DFT results

## V6NiAu (space group Pm-3)
r²SCAN results
elastic constant (C11): 359 GPa
elastic constant (C12): 84.5 GPa
elastic constant (C44): 73.1 GPa

## monoclinic SnCa4Se5 (space group C2/m, no. 12)
r²SCAN+rVV10 results
elastic constant (C46): -11.4 GPa

## monoclinic RhTa2Se6 (space group C2/m, no. 12)
r²SCAN+rVV10 results
elastic constant (C44): 32.4 GPa
elastic constant (C55): 30.7 GPa
elastic constant (C66): 23.2 GPa
elastic constant (C15): 9.8 GPa
elastic constant (C25): 7.0 GPa
elastic constant (C35): 24.0 GPa

## C10H16O4 (space group P-1)
r²SCAN+rVV10 results
elastic constant (C11): 36.1 GPa
elastic constant (C12): 11.1 GPa
elastic constant (C13): 11.7 GPa
elastic constant (C22): 26.2 GPa
elastic constant (C23): 9.3 GPa
elastic constant (C33): 23.8 GPa